r2SCAN+SOC gives tetragonal CaAu2GaAl (space group P4/nmm, no. 129) a cell volume V (Z = 2) of 200.1 Å³.
r2SCAN+rVV10 gives triclinic RbTmHfSe4 (space group P-1, no. 2) a cell volume V (14 atoms) of 438.1 Å³.
PET-OMAD-S (machine-learned potential) gives Cu2GaBSe4 (space group I-4) a cell volume V (16 atoms) of 303.0 Å³.
DFT-r2SCAN predicts that monoclinic Sr2Sn(OH)8 (space group P2_1/c, no. 14) has a cell volume V of 373.2 Å³ and a number of atoms in the cell of 38.
DFT-PBEsol gives trigonal Mg2Ir3Sb (space group P-3m1, no. 164) a cell volume V of 91.65 Å³ and a number of formula units Z of 1.
PET-OMat-S (machine-learned potential) predicts that TiTa (space group Cmmm) has a cell volume V (Z = 2) of 70.72 Å³.
DFT-PBE gives L10 PdMn (space group P4/mmm, no. 123) (remark: not the ground state) a cell volume V (Z = 1) of 30.37 Å³ and a volume per atom of 15.19 Å³.
SevenNet-0 (machine-learned potential) predicts that tetragonal ordered K1.5Na0.5S (space group P-4m2, no. 115) has a cell volume V (6 atoms) of 192.0 Å³.